Simulation summary

Crystal	Symmetry	Case	Method	Remark	Result
ZrGaSi	P6̄m2	-	LDA	-	V/N 16.4 Å³/atom
Ga₄Al₆P₅Sb₅	P1	neutral Sb monovacancy (site 3 of 5), 40-atom cell	r2SCAN	doubtful	calculated largest Eg near the Fermi energy 0.278 eV
cubic BaCeO₃	-	-	r2SCAN	-	Ba 5p orbital occupancy per atom 5.9; VBM-referenced center of mass of the occupied Ba 5p partial DOS -11.74 eV; Ce 5d orbital occupancy per atom 1.6; VBM-referenced center of mass of the occupied Ce 5d partial DOS -2.49 eV; Ce 4f orbital occupancy per atom 0.9; VBM-referenced center of mass of the occupied Ce 4f partial DOS -1.06 eV
Hf₂CuAl	Amm2	-	r2SCAN	-	DOS at EF with SOC 0.85 per eV per atom; cohesive energy Ec including the spin-orbit interaction 5.16 eV per atom
Bi₂CuFeO₆	R3	-	r2SCAN+U and HSE06	-	elastic stiffness constant C11 233 GPa; elastic stiffness constant C12 121 GPa; elastic stiffness constant C13 63.0 GPa; elastic stiffness constant C33 166 GPa; elastic stiffness constant C44 56.1 GPa; elastic stiffness constant C14 13.5 GPa
Rb2CuMnCl5	Cmc21	-	r2SCAN+U+rVV10	-	distance to the convex hull 39 meV per atom; ρ 3.29 g/cm^3
PbB₂SnO₆	R3̄	+3% uniaxial strain along [0001], other dimensions held	r2SCAN	-	lowest zone-centre optic mode frequency (negative when imaginary) 75.65 cm⁻¹; average ε∞ 3.682; directionally averaged long-wavelength refractive index 1.919; birefringence Δn (ne − no) -0.072
CaAlO(BO3)	Ccc2	-	r2SCAN	-	high-frequency relative permittivity 2.55; phonon contribution to the static permittivity 3.95; refractive index n 1.60; optical birefringence 0.045; below-gap reflectance 0.053; electronic part of the polarisability (αel) 7.36 Å³ per formula unit
Cs₂KSnF₈	P2/m	-	r2SCAN	-	net magnetization 0.046 T
BaYFe₂O₅	P4/mmm	-	r2SCAN+U	-	average Bader volume of Ba 21.8 Å³; average Bader volume of Y 12.1 Å³; average Bader volume of Fe 9.2 Å³; average Bader volume of O 12.6 Å³
Na₂ZnGeO₄	Pc	mobile holes (h⁺)	HSE06 with spin–orbit coupling	The holes are so heavy that they may hop rather than move in bands, which the calculation assumes	Seebeck coefficient (1e+18 cm⁻³ doping, 300 K) 770 uV/K; Seebeck coefficient (1e+19 cm⁻³ doping, 300 K) 572 uV/K; Seebeck coefficient (1e+20 cm⁻³ doping, 300 K) 374 uV/K; Seebeck coefficient (1e+21 cm⁻³ doping, 300 K) 187 uV/K
Cu₂AgAu₈	Cmmm	-	r2SCAN	-	imaginary part of the dielectric constant due to interband transitions at 0.5 eV 133; imaginary part of the dielectric constant due to interband transitions at 0.75 eV 57; imaginary part of the dielectric constant due to interband transitions at 1 eV 28; imaginary part of the dielectric constant due to interband transitions at 1.25 eV 15; imaginary part of the dielectric constant due to interband transitions at 1.5 eV 10; imaginary part of the dielectric constant due to interband transitions at 2 eV 6.9
Ba₄CaTe₅	R3̄m	at 600 K	r2SCAN+rVV10	-	lattice contribution to the thermal conductivity 1.8 W m-1 K-1; lattice thermal conductivity without isotope scattering 1.8 W m-1 K-1; κL at 100 nm grain size 1.5 W m-1 K-1; thermal diffusivity α (lattice only) 1.8 mm²/s; volumetric specific heat at constant volume 1.01 MJ/(m³ K); heat-capacity-weighted phonon–phonon linewidth in per cent of frequency 3.2
CaY₂ScAs₄	P2/m	-	r2SCAN	-	compression modulus 74 GPa
Sc3Ru3Ge2P	P-62m	-	r2SCAN	-	wavelength at the reflectance minimum 460 nm; reflectivity at the dip 46 %
PaI₄Cl	I4/m	-	r2SCAN+rVV10	-	minimum protactinium–chlorine bond distance d_min 2.70 Å; minimum protactinium–iodine bond distance d_min 2.89 Å
F4̄3m BeSe(110) grown on Fm3̄m Mg₂Si(110)	-	-	r2SCAN+rVV10	-	ideal work of separation (W_sep) 0.45 J/m²; smallest cross-interface atomic separation 2.41 Å; dipole potential step across the interface 0.75 eV
1T-HfS2	P-3m1	sheet, 3 layers	rev-vdW-DF2	-	cleavage energy Ecl 0.34 J/m²
C6H12Cl2GeSe2	Cmc21	(110) surface, ending in H over Ge, from the bulk band edges	HSE06	-	surface EA 1.86 eV
MgMn₂(PO₄)₂	P1̄	-	r2SCAN+U, quasi-harmonic to first order	-	orientation-averaged CLTE at 300 K calculated with r²SCAN+U 6.4 10⁻⁶/K; r²SCAN+U average coefficient of linear thermal expansion between 300 and 1000 K 7.8 10⁻⁶/K; thermodynamic Grüneisen parameter at 300 K from r2SCAN with a Hubbard U correction 0.63; r2SCAN+U thermal pressure coefficient at 300 K 1.45 MPa/K
CuFeO₃	R3̄	-	HSE06	-	calculated smallest direct band-gap energy Eg,dir 1.82 eV
Ca₂(Se₂O₅)(SeO₃)	P1̄	-	r2SCAN	without LO-TO splitting	ω_max(Γ) 905 cm⁻¹
La₃Pt₂Ga₉	Immm	-	r2SCAN	-	E_form -0.77 eV per atom
Cs3Tl2NpCl9	P-3m1	-	HSE06	-	calculated smallest direct band-gap energy Eg,dir 1.69 eV
RbLiZrTe₃	P2₁/m	-	HSE06	-	calculated smallest direct band-gap energy Eg,dir 0.95 eV; calculated SOC-corrected band gap 0.68 eV; calculated lowest direct energy gap with spin–orbit effects 0.68 eV
HfO₂–MgO glass (94 mol% HfO₂, 6 mol% MgO)	-	-	r2SCAN+rVV10	a learned potential made the glass	mean Born charge of Hf 5.00 e; mean Born charge of Mg 2.19 e; mean Born charge of O -2.49 e
Mn2HfSnO6	R3	-	r2SCAN+U	-	shear elastic modulus 84.1 GPa; Young's modulus 219 GPa; Poisson ratio 0.30; ρ 6.99 g/cm^3; bulk modulus under hydrostatic loading 183 GPa; AU 0.06
Mg₂ZnBN₃	P6₃/mmc	at 600 K	r2SCAN	-	lattice contribution to the thermal conductivity 14 W m-1 K-1; lattice thermal conductivity without isotope scattering 15 W m-1 K-1; κL at 100 nm grain size 10 W m-1 K-1; thermal diffusivity α (lattice only) 4.6 mm²/s; volumetric specific heat at constant volume 3.01 MJ/(m³ K); heat-capacity-weighted phonon–phonon linewidth in per cent of frequency 1.6
Ru₅CuSi₄	P4/mmm	-	r2SCAN	-	average Bader volume of Ru 15.3 Å³; average Bader volume of Cu 11.0 Å³; average Bader volume of Si 9.3 Å³
wurtzite ZnS	-	mobile holes (h⁺)	r2SCAN with spin–orbit coupling	-	(S²σ/τ)_max at T = 300 K 10 ×10¹⁰ W/(m K² s); (S²σ/τ)_max at T = 600 K 33 ×10¹⁰ W/(m K² s); (S²σ/τ)_max at T = 900 K 60 ×10¹⁰ W/(m K² s)
Fe₁₄NiIr	Cmmm	-	r2SCAN with spin–orbit coupling	-	magnetocrystalline anisotropy energy 0.011 meV per magnetic atom; dimensionless magnetic hardness (κ) 0.17; spin magnetization 2.41 T
Tl₂BaO₄	Fd3̄m	-	HSE06	-	calculated smallest direct band-gap energy Eg,dir 1.94 eV; calculated SOC-corrected band gap 1.83 eV; calculated lowest direct energy gap with spin–orbit effects 1.94 eV